r2SCAN+U run on Ni₂₃RuO₂₄ (C2/m) finished: cell volume V (96 atoms) = 884.2 Å³
r2SCAN+SOC run on Sn₃PbSe₃S (P4/mmm) finished: unit cell volume (Z = 1) = 215.3 Å³